SrCu(TeO3)2 in C2/c
functional: r2SCAN meta-GGA
calculated E_gap: 1.78 eV

Cs3PaPu3Se8 in R-3m, No. 166
functional: HSE06 hybrid DFT
calculated E_gap: 1.84 eV

Y2IrNi in Amm2, No. 38
functional: HSE12s
calculated E_gap: 0.00 eV

beta-VO(PO4)
functional: r2SCAN meta-GGA
calculated E_gap: 2.03 eV